When cubic NbRuBi (F4̄3m) is calculated with LDA, the unit-cell volume is 236.3 Å³, the number of formula units Z is 4 and the volume per atom is 19.69 Å³. When orthorhombic WRuO₄ (Cmmm) is calculated with PBEsol, the cell volume V (Z = 2) is 128.9 Å³. We ran r²SCAN+SOC on orthorhombic SrGaBi (Pnma) and found that its volume of the unit cell (Z = 4) is 387.3 Å³. We ran r2SCAN on monoclinic Pb₂Si₅Ge₃O₁₈ (Pm) and found that its cell volume (28 atoms) is 353.9 Å³. When trigonal NaLi₁₁Cu₆Sn₆ (P3m1) is calculated with r²SCAN+rVV10, the unit cell volume (Z = 1) is 374.2 Å³. When CsCl-type NiTi is calculated with PBEsol, the volume of the conventional unit cell is 26.18 Å³ and the number of atoms in the cell is 2. We ran r2SCAN on monoclinic Be₅Te₃Se₂ (C2) and found that its unit-cell volume is 407.0 Å³ and its number of formula units Z is 2. When orthorhombic Pt₂ZrSi (Cmcm) is calculated with r2SCAN, the cell volume is 257.6 Å³ and the number of formula units Z is 4. When Th4Rh12Ga (Im-3m) is calculated with r2SCAN, the unit cell volume (34 atoms) is 591.9 Å³. We ran r²SCAN+D4 on hexagonal Sr₂Ag₂PAs (P6̄m2) and found that its unit cell volume is 143.1 Å³ and its number of formula units Z is 1. When FrCs3H4O4 (P1) is calculated with r2SCAN, the cell volume V (Z = 1) is 227.1 Å³ and the volume per atom is 18.93 Å³. When trigonal Zn₄S₃Se (P3m1) is calculated with PBE, the unit cell volume (16 atoms) is 336.3 Å³. When triclinic Hg₂PdCl₇ (P1̄) is calculated with r²SCAN+rVV10, the unit-cell volume (20 atoms) is 499.6 Å³ and the volume per atom is 24.98 Å³. When Zr5Zn3 (P4/mmm) is calculated with r2SCAN, the unit cell volume is 159.1 Å³ and the number of formula units Z is 1. When monoclinic Rh₂NiAl₃ (P2/m) is calculated with HISS, the volume of the unit cell is 75.68 Å³, the number of atoms in the cell is 6 and the volume per atom is 12.61 Å³. When trigonal LaI₂ (P3̄m1) is calculated with vdW-DF-cx, the unit cell volume is 114.8 Å³ and the number of atoms in the cell is 3. When cubic Na₃LaO₃ (Pm3̄m) is calculated with r²SCANh, the conventional cell volume is 114.5 Å³ and the number of atoms in the cell is 7. We ran r2SCAN on tetragonal CuAlOTe (P4/nmm) and found that its unit cell volume (Z = 2) is 126.4 Å³. We ran r2SCAN on rhombohedral HgZnSSe (R3m) and found that its volume of the conventional unit cell (hexagonal axes) is 290.4 Å³ and its number of formula units Z is 3. When tetragonal TiTaIr₂ (P4/mmm) is calculated with PET-OMat-S (machine-learned potential), the unit-cell volume is 62.26 Å³ and the number of formula units Z is 1. When trigonal La₂SbI₂ (P3̄m1) is calculated with vdW-DF-cx, the unit cell volume (5 atoms) is 191.5 Å³. We ran r²SCAN+rVV10 on GeV4S8 (F-43m) and found that its unit-cell volume is 922.5 Å³ and its number of formula units Z is 4. When trigonal Ni₂Ga₂Al (P3̄m1) is calculated with r2SCAN, the volume of the conventional unit cell (Z = 1) is 67.51 Å³. When delafossite AgInO₂ (R3̄m) is calculated with PET-MAD-S 1.6+D3(BJ) (machine-learned potential), the conventional cell volume (hexagonal axes, 12 atoms) is 174.8 Å³.